Simulation summary

1. Sr2BeO3 (Cmce): r2SCAN unit cell volume 635.5 Å³, number of formula units Z 8
2. Ag2HgCl2Br2 (C2): MACE-MPA-0 (machine-learned potential) unit cell volume (14 atoms) 464.2 Å³
3. PdPt2Te3Se3 (R3): PBEsol unit cell volume (hexagonal axes) 586.7 Å³, number of formula units Z 3
4. SnBiAsTe (R3m): rev-vdW-DF2 unit cell volume (hexagonal axes) 361.6 Å³, number of atoms in the cell 12
5. Sr2Sb2O2Se3 (C2/m): r2SCAN unit cell volume 431.6 Å³, number of formula units Z 2
6. MgIr (Pm-3m): PBE unit cell volume 30.32 Å³, number of atoms in the cell 2
7. Zn3MgO (Pm-3m): MACE-MPA-0 (machine-learned potential) unit cell volume 61.46 Å³, number of atoms in the cell 5
8. RuAsSe (P2_1/c): PET-MAD-S 1.6 (machine-learned potential) unit cell volume (Z = 4) 212.3 Å³
9. Ba3CaLa2N4 (Pm): vdW-DF2 unit cell volume (10 atoms) 276.6 Å³, volume per atom 27.66 Å³
10. Hf2BBi2 (P-3m1): r2SCAN unit cell volume 119.3 Å³, number of formula units Z 1
11. HfZr3O8 (P-4m2): PBE unit cell volume (12 atoms) 136.9 Å³, volume per atom 11.41 Å³
12. HfRe2N (I4/mmm): r2SCAN unit cell volume (8 atoms) 107.8 Å³
13. Ti5NbC3 (P31m): HSE06 unit cell volume (Z = 1) 118.4 Å³, volume per atom 13.16 Å³
14. RbTi3N4 (P2_1/m): r2SCAN unit cell volume 516.2 Å³, number of atoms in the cell 32
15. cesium hexafluorohafnate (Cs2HfF6) (P-3m1): BLYP unit cell volume 198.6 Å³, number of formula units Z 1
16. magnesium chromite (MgCr2O4) (I4_1/amd): r2SCAN unit cell volume (28 atoms) 289.2 Å³, volume per atom 10.33 Å³